Simulation summary

Within r2SCAN, BeW2O7 (space group C2, No. 5) is found to have a unit-cell volume (20 atoms) of 286.4 Å³ and a volume per atom of 14.32 Å³.

Within PET-OMat-S (machine-learned potential), Hf2TaCo4Ge2Si2 (space group Imm2, No. 44) is found to have a unit-cell volume (Z = 2) of 308.1 Å³.

Na6ZrO5 (space group I4mm, No. 107) was studied in r2SCAN, where its volume of the unit cell (24 atoms) equals 317.8 Å³.

BaPa2N4 (space group Fd-3m, No. 227) was studied in r2SCAN, where its volume of the conventional unit cell equals 1054 Å³, its number of formula units Z equals 8 and its volume per atom equals 18.82 Å³.

Sr2InAu3Sn4 (space group P-4m2, No. 115) was studied in HSE06, where its unit cell volume equals 257.8 Å³ and its number of formula units Z equals 1.

Within PBEsol, TaRh5 (space group Cmmm, No. 65) is found to have a cell volume (Z = 2) of 168.4 Å³.

Pt2PdFe9 (space group P4/mmm, No. 123) was studied in EAM (force field), where its unit cell volume (Z = 1) equals 146.1 Å³.

V4CrMn3 (space group P4/mmm, No. 123) was studied in r2SCAN, where its volume of the unit cell (8 atoms) equals 103.1 Å³ and its volume per atom equals 12.89 Å³.

TaCo6Al5 (space group Cmmm, No. 65) was studied in r2SCAN, where its conventional cell volume (Z = 2) equals 288.0 Å³ and its volume per atom equals 12.00 Å³.

cubic Laves phase NdPt2 was studied in r²SCAN+D4, where its unit cell volume equals 462.7 Å³ and its number of atoms in the cell equals 24.

Nb2VO7 (space group Pnna, No. 52) was studied in r²SCAN+U+rVV10, where its volume of the conventional unit cell equals 451.6 Å³, its number of formula units Z equals 4 and its volume per atom equals 11.29 Å³.

Ti2Zn2In (space group Cmmm, No. 65) was studied in r2SCAN, where its cell volume (Z = 2) equals 165.4 Å³.

Mo3CoP4 (space group R-3m, No. 166) was studied in r²SCAN+rVV10, where its unit-cell volume (hexagonal axes) equals 342.5 Å³, its number of atoms in the cell equals 24 and its volume per atom equals 14.27 Å³.

In4AsP3 (space group Pm-3m, No. 221) was studied in LDA, where its unit-cell volume equals 163.8 Å³ and its number of formula units Z equals 1.

Within SevenNet-l3i5 (machine-learned potential), Cd2Sn2S3Se (space group Cm, No. 8) is found to have a cell volume (16 atoms) of 422.1 Å³.

Al2PAs (space group R3m, No. 160) was studied in PW91, where its cell volume (hexagonal axes, 12 atoms) equals 265.7 Å³.

C16H16FNO3 (space group P21, No. 4) was studied in r²SCAN+rVV10, where its volume of the conventional unit cell (74 atoms) equals 682.3 Å³.

VRu2Zn (space group Immm, No. 71) was studied in PBEsol, where its volume of the unit cell (Z = 2) equals 104.5 Å³.

Within TM, ScGaAl2N4 (space group Pm) is found to have a unit-cell volume of 92.87 Å³ and a number of formula units Z of 1.

Within MACE-MPA-0 (machine-learned potential), Sc3NiC4 (space group Immm, No. 71) is found to have a volume of the unit cell (16 atoms) of 178.1 Å³.

BaCu2O2 (space group I41/amd, No. 141) was studied in LDA+U, where its cell volume equals 311.2 Å³ and its number of atoms in the cell equals 20.

Dy2Zn(SO4)2(TeO3)2 (space group P-1, No. 2) was studied in r2SCAN, where its volume of the conventional unit cell equals 284.6 Å³ and its number of atoms in the cell equals 21.

Within r2SCAN, ScNiSn (space group P63mc) is found to have a conventional cell volume of 109.1 Å³ and a number of atoms in the cell of 6.

RbGdSe2 (space group R-3m, No. 166) was studied in PET-OMat-S (machine-learned potential), where its unit cell volume (hexagonal axes) equals 383.2 Å³ and its number of formula units Z equals 3.

Within r²SCAN+SOC, Au4Al (space group Cmmm, No. 65) is found to have a volume of the conventional unit cell (Z = 2) of 179.2 Å³.

MgLu2HfO6 (space group R3, No. 146) was studied in WC, where its unit cell volume (hexagonal axes, 30 atoms) equals 371.1 Å³ and its volume per atom equals 12.37 Å³.

infinite-layer CaCuO2 was studied in HSE06, where its volume of the conventional unit cell (Z = 1) equals 46.87 Å³ and its volume per atom equals 11.72 Å³.

Within r2SCAN, LiYS2 (space group R-3m, No. 166) is found to have a unit cell volume (hexagonal axes, Z = 3) of 245.2 Å³.

Within r2SCAN, YNb2Ni9 (space group R-3m, No. 166) is found to have a unit cell volume (hexagonal axes, Z = 3) of 463.3 Å³.

Within MACE-MPA-0 (machine-learned potential), Ba2ScTaO6 (space group Pmm2, No. 25) is found to have a volume of the unit cell of 145.4 Å³ and a number of atoms in the cell of 10.

Within PBE, neodymium hexaboride (NdB6) (space group Pm-3m, No. 221) is found to have a conventional cell volume (Z = 1) of 71.01 Å³.

Within r²SCAN+D4, wurtzite gallium antimonide is found to have a unit-cell volume of 113.7 Å³ and a number of formula units Z of 2.